DFT (r2SCAN) predicts that TiFeCuGa (space group F-43m) has a colour parameter L* of 73, a CIE a* of 1, a b* (CIELAB color) of -2 and a C*_ab of 3.

r2SCAN+rVV10 predicts that Ag₃CsHo₂Te₅ (space group Cmcm) has a vibrational Helmholtz free energy at 50 K of 15 meV/atom, a vibrational Helmholtz free energy at 100 K of 6 meV/atom, a vibrational Helmholtz free energy at 200 K of -28 meV/atom, a vibrational Helmholtz free energy at 298 K of -73 meV/atom, a vibrational Helmholtz free energy at 600 K of -256 meV/atom and a vibrational Helmholtz free energy at 1000 K of -559 meV/atom.

DFT (r2SCAN) gives InLa (space group Cmcm) an absorption cross section per particle volume (C_abs/V) for a small sphere immersed in water, 400 to 700 nm of 17 μm²/μm³ and an absorption cross section per particle volume (C_abs/V) for a small sphere immersed in water, 700 to 1350 nm of 4.6 μm²/μm³.

DD-RSH-CAM gives Se_W in SSeW (space group P3̄m1) an acceptor level (0/−) above E_v of 0.82 eV and an acceptor level (0/−) below E_c of 0.58 eV.

r2SCAN+rVV10 gives Pca21 Bi2MoO6(100) on Fm-3m BaO(100) an ideal work of separation of 1.20 J/m^2, a minimum atom–atom distance between film and substrate of 2.11 Å and a dipole potential step across the interface of 2.56 eV.

DFT (r2SCAN) gives AsBrHg₃S₄ (space group P6₃mc) an electronic part of the relative permittivity (ε_el) of 6.56, an ionic dielectric constant of 9.21, a refractive index n of 2.56, a refractive index anisotropy (Δn) of 0.531, an electronic zero-frequency reflectivity R(0) of 0.192 and an α_el of 36.4 Å³ per formula unit.

DFT (r2SCAN) predicts that LaMg₂N₄V (space group Pmn2₁) (at 300 K) has a median phonon group velocity (heat-carrying modes, minimum-κ direction) of 2.1 km s⁻¹ and a median τ of heat-carrying phonons along the direction of lowest κ of 28 ps.

hybrid DFT (HSE06) gives STi (space group R3m) a calculated energy band gap of 0.00 eV.